First-principles data

Compound & Symmetry & Case & Theory & Remark & Result \\
\hline
K3PbPu3Se8 & R-3m & - & r²SCAN+rVV10 & - & net moment 0.87 μB per atom \\
MoN$_{2}$ & P6$_{3}$/mmc & pressurized to 10 GPa & HSE06 hybrid DFT & - & calculated band gap 1.70 eV \\
ordered Mg$_{0.125}$Cd$_{0.875}$Te & F-43m & point defect F$_{\mathrm{Te}}$, reduced coordinates (0.12, 0.12, 0.12), position 16e & r²SCAN+rVV10 with HSE06 band edges & - & transition level above valence band (+1/-1) 1.24 eV; transition level below conduction band (+1/-1) 0.52 eV \\
TaLuN$_{2}$O & P2$_{1}$/c & - & GGA-PBEsol & - & mean distance from the Lu site to its 7 nearest neighbours 2.405 Å \\
FeNa$_{2}$IO$_{6}$ & P2$_{1}$/c & - & r2SCAN meta-GGA & - & distance to the next valence band of its spin 0.14 eV \\
C$_{12}$H$_{26}$O$_{2}$ & P2$_{1}$/c & - & r²SCAN+rVV10 & - & hole mass (along b) 6.2 m_e; hole mass (along a) 9.9 m_e; hole mass (normal to the ab plane) 41 m_e \\
Pd$_{2}$Fe & P-3m1 & - & r²SCAN + SOC & - & orbital moments (spins along c, Pd) 0.030 μB \\
TiZrSi & P4/nmm & - & HSE06 hybrid DFT & - & volume 17.7 Å³ per atom \\
TlH$_{2}$PO$_{3}$ & Pna2$_{1}$ & - & r²SCAN + SOC & - & valence spin splitting 5 meV; conduction spin splitting 63 meV; conduction spin splitting coefficient α 0.42 eV Å \\
VAlLa$_{2}$O$_{6}$ & P2$_{1}$/c & - & r²SCAN+U & - & largest spin moment within a sphere 1.48 μB; mean spin splitting in the top 1 eV of filled states 0.005 eV; mean spin splitting in the bottom 1 eV of empty states 0.002 eV; best other order less best altermagnet 2.4 meV per magnetic atom \\
MgAgAsO$_{4}$ & I-4 & point defect Al$_{\mathrm{Mg}}$, equilibrated with the crystal's decomposition phases & r²SCAN with HSE06 band edges & further charges may be stable & formation energy with Fermi level at valence band top (charge +1) -1.43 eV; formation energy with Fermi level at valence band top (charge -1) 5.46 eV \\
LiNa$_{2}$Ge$_{3}$Se$_{2}$S$_{4}$ & P-1 & - & the study of doping limits (r²SCAN, against HSE06's band edges) & - & p-type doping limit above the valence-band top 0.83 eV \\
zinc-blende GaAs & F-43m & As on Ga's site next to Te on As's site & HSE06 hybrid DFT & - & transition level above valence band (+1/0) 1.34 eV; transition level below conduction band (+1/0) 0.01 eV \\
Ta$_{2}$Sr$_{2}$O$_{7}$ & Cmcm & hole carriers & HSE06 + SOC & - & Seebeck coefficient at 600 K (doping 1e+18 per cm³) 759 μV/K; Seebeck coefficient at 600 K (doping 1e+19 per cm³) 561 μV/K; Seebeck coefficient at 600 K (doping 1e+20 per cm³) 364 μV/K; Seebeck coefficient at 600 K (doping 1e+21 per cm³) 180 μV/K \\
MnTa$_{3}$ & Cmmm & at the lattice parameters of W$_{3}$Mn & r2SCAN meta-GGA & without LO-TO splitting & top optical phonon 274 cm⁻¹ \\
U$_{4}$ScN$_{5}$ & R-3m & - & r2SCAN meta-GGA & - & density 12.53 g/cm³; energy above competing phases 23 meV/atom; cohesive energy 6.61 eV/atom; states at Fermi level 0.51 per eV per atom \\
AlFe$_{6}$Ge & P4/mmm & - & r2SCAN meta-GGA & - & net moment 1.84 μB per atom \\
GaAg$_{3}$S$_{3}$ & P2$_{1}$/c & - & HSE06 hybrid DFT & - & calculated least direct gap 1.51 eV; calculated band gap with spin-orbit coupling 1.31 eV \\
Pt$_{2}$BaP$_{4}$ & Immm & - & PET-OMat-S (machine-learned potential) & without LO-TO splitting & top optical phonon 442 cm⁻¹ \\
ZnGeO$_{3}$ & P-1 & - & HSE06 hybrid DFT & - & energy of formation -1.57 eV per atom \\
SrCuSeF & P4/nmm & F vacancy & r²SCAN with HSE06 band edges & - & unpaired electrons (charge +1) 0.00; unpaired electrons (charge 0) 1 \\
Ga$_{2}$CuIr$_{2}$FeTi$_{2}$ & P-4m2 & 100% unlike-species pairs, P-4m2 ordering & DFT-LDA & - & net moment 0.02 μB per atom \\
Mg$_{6}$Se$_{5}$S & C2/m & hole carriers & HSE06 + SOC & - & highest power factor over relaxation time (300 K) 12 ×10¹⁰ W/(m K² s); highest power factor over relaxation time (600 K) 34 ×10¹⁰ W/(m K² s); highest power factor over relaxation time (900 K) 55 ×10¹⁰ W/(m K² s) \\
AlMg$_{2}$AgTe$_{4}$ & I-42m & point defect Va$_{\mathrm{Te}}$ & HSE06 hybrid DFT & - & transition level above valence band (+2/0) 0.98 eV; transition level below conduction band (+2/0) 1.69 eV; transition level above valence band (0/-1) 1.95 eV; transition level below conduction band (0/-1) 0.72 eV; transition level above valence band (-1/-2) 2.45 eV; transition level below conduction band (-1/-2) 0.22 eV \\